First-principles data

Q: What does HSEsol give for In18GeSb6S35 (Pm)?
A: The unit cell volume is 1394 Å³ and the number of atoms in the cell is 60.

Task: estimate the r2SCAN+rVV10 result for Cu3Sb2 (Pnma).
Answer: unit cell volume (Z = 4) 350.6 Å³

Task: estimate the r2SCAN+U result for trigonal MnPtSeO₆ (#163).
Answer: unit cell volume 198.9 Å³, number of formula units Z 2 and volume per atom 11.05 Å³

Task: estimate the SevenNet-0 (machine-learned potential) result for tetragonal Li₂Pd₄BiAsO₈ (#99).
Answer: unit cell volume (16 atoms) 212.5 Å³

Task: estimate the r2SCAN+rVV10 result for cubic RuTeS (#198).
Answer: unit cell volume (Z = 4) 219.8 Å³

Q: What does MACE-MPA-0 (machine-learned potential) give for rhombohedral Sc₄Ir₂Au (#166)?
A: The unit cell volume (hexagonal axes) is 409.5 Å³, the number of atoms in the cell is 21 and the volume per atom is 19.50 Å³.

Q: What does GGA-PBEsol give for α-Ti?
A: The unit cell volume (2 atoms) is 33.27 Å³.

Task: estimate the r2SCAN+rVV10 result for monoclinic Rb₂Pm₂US₆ (#12).
Answer: unit cell volume (Z = 2) 675.0 Å³

Q: What does SevenNet-0 (machine-learned potential) give for tetragonal Ti₂Cr₃ (#139)?
A: The unit cell volume is 134.9 Å³ and the number of formula units Z is 2.

Task: estimate the r²SCAN result for Tm4RhIn (F-43m).
Answer: unit cell volume 2399 Å³, number of formula units Z 16 and volume per atom 24.99 Å³

Task: estimate the WC result for rhombohedral CdSc₄P₄S (#160).
Answer: unit cell volume (hexagonal axes, 30 atoms) 756.8 Å³

Q: What does MACE-MPA-0 (machine-learned potential) give for tetragonal KScZr₂O₆ (#123)?
A: The unit cell volume (10 atoms) is 141.0 Å³ and the volume per atom is 14.10 Å³.

Q: What does SevenNet-0 (machine-learned potential) give for monoclinic RuCoNi₂Si₈ (#8)?
A: The unit cell volume is 328.4 Å³, the number of formula units Z is 2 and the volume per atom is 13.68 Å³.

Task: estimate the GGA-PBEsol result for orthorhombic ZnCdCu₄O₆ (#25).
Answer: unit cell volume (12 atoms) 130.6 Å³

Q: What does r²SCAN give for monoclinic Zn₂HfTiN₄ (#6)?
A: The unit cell volume is 90.88 Å³ and the number of atoms in the cell is 8.

Task: estimate the PET-OMat-S (machine-learned potential) result for ω-Nb (#191).
Answer: unit cell volume 56.13 Å³ and number of atoms in the cell 3

Task: estimate the HSE result for tetragonal Nb₈Cu (#139).
Answer: unit cell volume (Z = 2) 310.9 Å³

Task: estimate the optPBE-vdW result for W3Ge5As (C2).
Answer: unit cell volume (18 atoms) 286.5 Å³

Task: estimate the r2SCAN+rVV10 result for magnesite (MgCO3) (R-3c).
Answer: unit cell volume (hexagonal axes) 275.4 Å³ and number of atoms in the cell 30

Task: estimate the r²SCAN result for Y2Ni2In (Cmmm).
Answer: unit cell volume 203.4 Å³ and number of atoms in the cell 10

Q: What does GGA-PBEsol give for orthorhombic WNiAl (#65)?
A: The unit cell volume is 160.6 Å³ and the number of formula units Z is 4.

Q: What does r²SCAN give for monoclinic SnSi₄ (#12)?
A: The unit cell volume is 453.9 Å³ and the number of formula units Z is 4.

Task: estimate the r²SCAN result for cubic CaAlCl₆ (#225).
Answer: unit cell volume 1006 Å³ and number of formula units Z 4

Task: estimate the r²SCAN result for tetragonal Hf₃Os (#121).
Answer: unit cell volume 644.5 Å³ and number of atoms in the cell 32

Task: estimate the rev-vdW-DF2 result for trigonal Se (#152) (remark: doubtful).
Answer: unit cell volume (3 atoms) 77.65 Å³ and volume per atom 25.88 Å³

Q: What does r2SCAN+SOC give for monoclinic LuIn₂Te₂S₂ (#8)?
A: The unit cell volume (Z = 2) is 392.7 Å³ and the volume per atom is 28.05 Å³.

Task: estimate the LDA result for Ag3Cu3Sn2 (Pm).
Answer: unit cell volume (8 atoms) 125.0 Å³

Q: What does r2SCAN-L give for Au2Al3 (P-3m1)?
A: The unit cell volume is 89.58 Å³ and the number of atoms in the cell is 5.

Task: estimate the GGA-PBE result for InAlNSb (R3m).
Answer: unit cell volume (hexagonal axes, Z = 3) 267.3 Å³

Q: What does r²SCAN give for ye'elimite (Ca₄Al₆O₁₂(SO₄)) (#217)?
A: The unit cell volume (54 atoms) is 811.6 Å³.

Q: What does SevenNet-0 (machine-learned potential) give for tetragonal Pd₂Ni (#139)?
A: The unit cell volume is 84.03 Å³ and the number of formula units Z is 2.

Q: What does r²SCAN give for Ti6MnFe14Si7 (R-3)?
A: The unit cell volume (hexagonal axes) is 937.4 Å³ and the number of formula units Z is 3.